Simulation summary

Formula & Space group & Functional & Result \\
\hline
Ac$_3$PmCs$_4$S$_8$ & #166 & r2SCAN+rVV10 & minimum promethium–sulfur bond distance d$_{min}$ 2.89 Å; minimum actinium–sulfur bond distance d$_{min}$ 2.99 Å; minimum cesium–sulfur bond distance d$_{min}$ 3.52 Å \\
Ti$_3$In$_2$Se$_6$ & #2 & r²SCAN & minimum titanium–selenium bond distance d$_{min}$ 2.54 Å; minimum indium–selenium bond distance d$_{min}$ 3.10 Å \\